Computed values

trirutile-type MgTa₂O₆ (100) surface by r²SCAN => H adsorption energy at an anion site 0.53 eV
LaPtNiSi (R3m) by r²SCAN => ρ(300 K) 16 μΩ-cm
PbFCl-type BiOBr, conduction electrons by r2SCAN + SOC => S (600 K, doping 1e+18 cm⁻³) -518 μV/K, S (600 K, doping 1e+19 cm⁻³) -322 μV/K, S (600 K, doping 1e+20 cm⁻³) -149 μV/K, S (600 K, doping 1e+21 cm⁻³) -40 μV/K
NaYO₂ (101̄4) surface (R3̄m) by r²SCAN => surface IP 4.6 eV
Mg₂BN₂Br (C2/c), conduction electrons by HSE06 + SOC => S (600 K, doping 1e+18 cm⁻³) -447 μV/K, S (600 K, doping 1e+19 cm⁻³) -253 μV/K, S (600 K, doping 1e+20 cm⁻³) -93 μV/K
Au₂GaAl₂ (Cmc2₁) by r²SCAN => mean atomic volume 18 Å^3/atom
RbKCuF₆ (P312) by r2SCAN shifted to the HSE06 gap => computed absorption onset energy minus bandgap 0.01 eV, lowest photon energy with direct absorption coefficient α_dir ≥ 10 μm⁻¹ 3.62 eV, 589 nm absorption coefficient due to k-conserving transitions 5.2 per μm, ideal solar conversion efficiency of a 0.5 micron thick PV cell without phonon-assisted absorption 7.2 %
Cd₂Hg₂ZnS₅ (R3m) by PET-OMAD-S (machine-learned potential) => lowest zone-center optical phonon frequency (negative if imaginary) 20.07 cm^-1
Hf₉Ta₁₀O₁₆H₁₃ (I4̄m2) by r2SCAN+rVV10 => net spin moment 0.0 μ_B/atom
Rb₂SrSn₂S₄ (C2/m) by r2SCAN+rVV10 => m_e* along b 0.19 m_e, effective electron mass at 2° to the ab-plane normal 0.69 m_e, electron effective mass at 2° from the a axis 3.0 m_e
SrTa₂O₆ (P4/mmm) by DFT-LDA (remark: doubtful) => harmonic mean of the directional hole effective masses 1.377 m_e
AgCuFeF₆ (C2/c) by r2SCAN+U => ΔE_f -2.0 eV atom⁻¹